Computed values

Formula; Symmetry; Theory; Remark; Result
PbGe3O8; C2/m, monoclinic; DFT-r2SCAN; -; "unit cell volume 249.7 Å³; number of formula units Z 2"
Y4BiTeSe2; P2/m, monoclinic; r2SCAN+rVV10; -; "unit cell volume (Z = 1) 213.7 Å³; volume per atom 26.71 Å³"
RbYIn2I6; R3, rhombohedral; DFT-PBEsol; -; "unit cell volume (hexagonal axes) 1360 Å³; number of formula units Z 3; volume per atom 45.32 Å³"
Ta3Co2In3; P-62m, hexagonal; MACE-MPA-0 (machine-learned potential); -; "unit cell volume 136.4 Å³; number of atoms in the cell 8"
Pd2SiSe4; I41/amd; r2SCAN+rVV10; -; unit cell volume (Z = 4) 585.2 Å³
Hf3V2Te10; P-3m1, trigonal; PBE+D3(BJ); -; "unit cell volume 396.0 Å³; number of formula units Z 1; volume per atom 26.40 Å³"
Ti2S3; R-3, rhombohedral; DFT-r2SCAN; -; "unit cell volume (hexagonal axes) 1064 Å³; number of formula units Z 12; volume per atom 17.73 Å³"
Li3PO2F4; Amm2, orthorhombic; DFT-HSE06; -; unit cell volume (Z = 2) 251.6 Å³
Cs4PaO5; I4, tetragonal; r2SCAN+rVV10; -; unit cell volume (Z = 2) 476.8 Å³
ZnSnS3; R-3; DFT-r2SCAN; -; unit cell volume (hexagonal axes, 30 atoms) 661.7 Å³
PrBiSe2Cl2; P4mm, tetragonal; PBE+D3(BJ); -; unit cell volume (Z = 1) 145.6 Å³
AgCr2F7; Imma; DFT-r2SCAN; -; "unit cell volume 555.2 Å³; number of atoms in the cell 40"
HfTaSi; Pnma; DFT-r2SCAN; -; unit cell volume (12 atoms) 209.8 Å³
BaSrGaGeN; P21/m, monoclinic; r2SCAN+rVV10; -; unit cell volume (Z = 2) 247.5 Å³
RuGe; Pm-3m, cubic; r2SCAN-L; -; "unit cell volume 27.85 Å³; number of formula units Z 1"
chalcopyrite Ga0.5Al0.5As; -; vdW-DF3-opt1; -; "unit cell volume 367.7 Å³; number of atoms in the cell 16"
KNbO3; Amm2; optB88-vdW; -; "unit cell volume 131.9 Å³; number of atoms in the cell 10"
Ni2GaP; P21/c, monoclinic; MACE-MPA-0 (machine-learned potential); -; "unit cell volume 204.3 Å³; number of formula units Z 4"
ordered PbZr0.5Ti0.5O3; Amm2, orthorhombic; MACE-MPA-0 (machine-learned potential); doubtful: it relaxed to a cell whose proportions differ from the given one's by over 8%; unit cell volume (20 atoms) 297.6 Å³
InSbTe2; P21/m; r2SCAN+rVV10; -; "unit cell volume 250.8 Å³; number of formula units Z 2; volume per atom 31.34 Å³"
In2Al2NP3; Pmm2, orthorhombic; DFT-HSE06; -; unit cell volume (8 atoms) 159.0 Å³
CuCd2NpO6; C2/m, monoclinic; r2SCAN+U; -; unit cell volume (Z = 2) 262.8 Å³
ScPt2Zn; I4/mmm; SCAN+rVV10; -; unit cell volume (Z = 2) 121.1 Å³
CaZnSbH; P3m1, trigonal; DFT-r2SCAN; -; unit cell volume (Z = 1) 78.51 Å³
Zr3Fe5Al; C2/m, monoclinic; DFT-r2SCAN; -; unit cell volume (Z = 4) 547.2 Å³
Mg2Pd; I4/mcm, tetragonal; TPSS; -; "unit cell volume 228.1 Å³; number of formula units Z 4; volume per atom 19.01 Å³"
CoPd; Cmmm, orthorhombic; MACE-MPA-0 (machine-learned potential); -; "unit cell volume 214.0 Å³; number of atoms in the cell 16"
YNiP2; I-4m2, tetragonal; optB88-vdW; -; "unit cell volume 135.1 Å³; number of formula units Z 2"
CrPt; Pmma, orthorhombic; TM; "not the ground state; doubtful"; "unit cell volume 52.25 Å³; number of atoms in the cell 4"
IrCu2Al3; Cmmm; DFT-r2SCAN; -; "unit cell volume 157.1 Å³; number of formula units Z 2"
Lu3Sc3Se4S4; P-1, triclinic; DFT-r2SCAN; -; "unit cell volume 316.7 Å³; number of atoms in the cell 14; volume per atom 22.62 Å³"
VRu2Zn; Fm-3m, cubic; DFT-r2SCAN; -; "unit cell volume 211.9 Å³; number of formula units Z 4; volume per atom 13.24 Å³"